First-principles data

We ran HSE06 on a Cl–C defect pair (Cl_O–C_Al) in corundum (aluminum oxide) (remark: C_Al–Cl_O(-4) can rearrange into a lower defect; C_Al–Cl_O(-4) has rearranged away from the named sites; C_Al–Cl_O(-4) may not be converged; C_Al–Cl_O can rearrange into a lower defect; shallow levels aren't counted) and found that its lowest stable charge is -4 e.

We ran HSE06 on a Ti–Sr defect pair (Ti_Hf–Sr_Hf) in monoclinic hafnia (remark: shallow levels aren't counted) and found that its lowest stable charge is -3 e.

We ran HSE06 on an Y–Y defect pair (Y_Zr–Y_Hf) in ordered Hf0.5Zr0.5O2 in Pc (compositionally ordered alloy) (remark: shallow levels aren't counted) and found that its lowest stable charge is -2 e.

We ran HSE06 on a H–N defect pair (H_i–N_O) in zircon-type hafnium silicate (remark: N_O–H_i(-2) is lower with its parts further apart; shallow levels aren't counted) and found that its lowest stable charge is -2 e.

When Si on In's site next to Zn on In's site in bixbyite In2O3 in Ia-3 is calculated with HSE06 (remark: shallow levels aren't counted), the lowest stable charge is 0 e.

We ran HSE06 on substitutional S on the O site in monoclinic gallium(III) oxide (remark: shallow levels aren't counted) and found that its lowest stable charge is 0 e.

When a vacancy–P defect pair (v_W–P_Se) in 2H-tungsten diselenide is calculated with HSE06 (remark: P_Se–v_W(-3) may not be converged; P_Se–v_W can rearrange into a lower defect; shallow levels aren't counted), the lowest stable charge is -3 e.

We ran HSE06 on a vacancy–Si defect pair (v_Ga–Si_In) in CuAu-I ordered In0.5Ga0.5As (compositionally ordered alloy) (remark: Si_In–v_Ga can rearrange into a lower defect; shallow levels aren't counted) and found that its lowest stable charge is -2 e.

We ran HSE06 on a vacancy–Cl defect pair (v_Te–Cl_Te) in zinc telluride (ZnTe) (remark: the host may rearrange around Cl_Te–v_Te(-1); shallow levels aren't counted) and found that its lowest stable charge is -1 e.